Computed values

NaInGe2O6 (C2/c), at 300 K by r2SCAN meta-GGA => median free path (heat carriers) 22 nm, median speed (heat carriers) 2.9 km/s, median lifetime (heat carriers) 7.2 ps
Hf3TiO8 (P-1), at 600 K by r2SCAN meta-GGA => median free path (heat carriers) 8.4 nm, median speed (heat carriers) 2.9 km/s, median lifetime (heat carriers) 2.7 ps
BaLa$_{2}$Se$_{4}$ (I$\bar{4}$2d, no. 122), temperature: 600 K by r²SCAN+rVV10 => median free path (heat carriers) 6.1 nm, median speed (heat carriers) 2.0 km/s, median lifetime (heat carriers) 2.9 ps
Li$_{2}$BaMg(PO$_{4}$)$_{2}$ (P$\bar{3}$, no. 147), temperature: 300 K by r2SCAN meta-GGA => median free path (heat carriers) 30 nm, median speed (heat carriers) 3.5 km/s, median lifetime (heat carriers) 7.2 ps
spinel Sn3N4 (Fd-3m), at 300 K by r2SCAN meta-GGA => median free path (heat carriers) 330 nm, median speed (heat carriers) 3.6 km/s, median lifetime (heat carriers) 82 ps
calcium magnesium orthosilicate olivine, temperature: 600 K by r2SCAN meta-GGA => median free path (heat carriers) 11 nm, median speed (heat carriers) 4.0 km/s, median lifetime (heat carriers) 2.6 ps
gadolinium niobate (GdNbO$_{4}$) (P2/c, no. 13), temperature: 600 K by r2SCAN meta-GGA => median free path (heat carriers) 12 nm, median speed (heat carriers) 3.0 km/s, median lifetime (heat carriers) 3.6 ps
BaSr$_{2}$CuF$_{8}$ (P$\bar{1}$, no. 2), temperature: 300 K by r2SCAN meta-GGA => median free path (heat carriers) 9.9 nm, median speed (heat carriers) 2.1 km/s, median lifetime (heat carriers) 4.4 ps
doubly ordered perovskite NaHoNiWO$_{6}$, temperature: 300 K by r²SCAN+U => median free path (heat carriers) 58 nm, median speed (heat carriers) 2.8 km/s, median lifetime (heat carriers) 17 ps
Ce$_{2}$AuP$_{2}$O (P$\bar{1}$, no. 2), temperature: 600 K by r2SCAN meta-GGA => median free path (heat carriers) 23 nm, median speed (heat carriers) 2.0 km/s, median lifetime (heat carriers) 9.4 ps
Ba3Si4P6 (P21/m), at 300 K by r2SCAN meta-GGA => median free path (heat carriers) 9.8 nm, median speed (heat carriers) 2.3 km/s, median lifetime (heat carriers) 4.8 ps
AgSiBO$_{4}$ (I$\bar{4}$, no. 82), temperature: 600 K by r2SCAN meta-GGA => median free path (heat carriers) 2.7 nm, median speed (heat carriers) 3.2 km/s, median lifetime (heat carriers) 0.90 ps
CaLa$_{2}$Te$_{4}$ (I$\bar{4}$2d, no. 122), temperature: 300 K by r²SCAN+rVV10 => median free path (heat carriers) 9.0 nm, median speed (heat carriers) 1.8 km/s, median lifetime (heat carriers) 5.1 ps
Ti$_{2}$FePtSb$_{2}$ (I$\bar{4}$2d, no. 122), temperature: 300 K by r2SCAN meta-GGA => median free path (heat carriers) 88 nm, median speed (heat carriers) 2.6 km/s, median lifetime (heat carriers) 28 ps
Sr$_{3}$BiN (P6$_{3}$/mmc, no. 194), temperature: 300 K by r²SCAN+rVV10 => median free path (heat carriers) 17 nm, median speed (heat carriers) 2.2 km/s, median lifetime (heat carriers) 6.5 ps
BaMnO2Br (Cmcm), at 600 K by r²SCAN+U => median free path (heat carriers) 5.1 nm, median speed (heat carriers) 2.5 km/s, median lifetime (heat carriers) 1.5 ps
BiCoO(PO$_{4}$) (P2$_{1}$/c, no. 14), temperature: 600 K by r²SCAN+U => median free path (heat carriers) 11 nm, median speed (heat carriers) 2.3 km/s, median lifetime (heat carriers) 4.3 ps
BaGeSi$_{3}$O$_{9}$ (P$\bar{6}$c2, no. 188), temperature: 300 K by r2SCAN meta-GGA => median free path (heat carriers) 13 nm, median speed (heat carriers) 3.1 km/s, median lifetime (heat carriers) 5.2 ps
3R-copper scandium oxide, temperature: 600 K by r2SCAN meta-GGA => median free path (heat carriers) 25 nm, median speed (heat carriers) 4.0 km/s, median lifetime (heat carriers) 7.4 ps
SrBe$_{3}$O$_{4}$ (P$\bar{6}$2c, no. 190), temperature: 600 K by r2SCAN meta-GGA => median free path (heat carriers) 4.0 nm, median speed (heat carriers) 3.8 km/s, median lifetime (heat carriers) 1.0 ps
La$_{4}$NiCo$_{3}$O$_{12}$ (P$\bar{1}$, no. 2), temperature: 600 K by r²SCAN+U => median free path (heat carriers) 7.3 nm, median speed (heat carriers) 2.7 km/s, median lifetime (heat carriers) 2.7 ps
Ba2Cu2O5 (Pna21), at 300 K by r2SCAN meta-GGA => median free path (heat carriers) 38 nm, median speed (heat carriers) 1.7 km/s, median lifetime (heat carriers) 17 ps
Ca$_{3}$Ga$_{2}$N$_{4}$ (C2/c, no. 15), temperature: 300 K by r2SCAN meta-GGA => median free path (heat carriers) 41 nm, median speed (heat carriers) 4.1 km/s, median lifetime (heat carriers) 8.4 ps
SrNi2F8 (C2), at 300 K by r²SCAN+U => median free path (heat carriers) 9.9 nm, median speed (heat carriers) 2.4 km/s, median lifetime (heat carriers) 3.6 ps
BaLaAgTe$_{3}$ (Cmcm, no. 63), temperature: 300 K by r²SCAN+rVV10 => median free path (heat carriers) 14 nm, median speed (heat carriers) 1.6 km/s, median lifetime (heat carriers) 8.7 ps
CaV$_{2}$O$_{5}$ (Pmmn, no. 59), temperature: 300 K by r²SCAN+U => median free path (heat carriers) 13 nm, median speed (heat carriers) 3.1 km/s, median lifetime (heat carriers) 4.0 ps
Cu$_{3}$GeO$_{2}$(PO$_{4}$)$_{2}$ (P2$_{1}$/m, no. 11), temperature: 300 K by r2SCAN meta-GGA => median free path (heat carriers) 16 nm, median speed (heat carriers) 2.5 km/s
CuPt$_{3}$O$_{8}$ (R$\bar{3}$m, no. 166), temperature: 600 K by r²SCAN+rVV10 => median free path (heat carriers) 46 nm, median speed (heat carriers) 3.0 km/s, median lifetime (heat carriers) 13 ps
ZnPt$_{3}$O$_{6}$ (Cmmm, no. 65), temperature: 300 K by r2SCAN meta-GGA => median free path (heat carriers) 110 nm, median speed (heat carriers) 2.9 km/s, median lifetime (heat carriers) 33 ps
In(SeO$_{3}$)Cl (Pbca, no. 61), temperature: 600 K by r²SCAN+rVV10 => median free path (heat carriers) 18 nm, median speed (heat carriers) 2.4 km/s, median lifetime (heat carriers) 7.8 ps
MnP-type PdSi (Pnma), at 600 K by r2SCAN meta-GGA => median free path (heat carriers) 16 nm, median speed (heat carriers) 2.7 km/s, median lifetime (heat carriers) 5.5 ps
Ba$_{2}$YAuO$_{6}$ (Fm$\bar{3}$m, no. 225), temperature: 600 K by r2SCAN meta-GGA => median free path (heat carriers) 3.9 nm, median speed (heat carriers) 2.8 km/s, median lifetime (heat carriers) 1.8 ps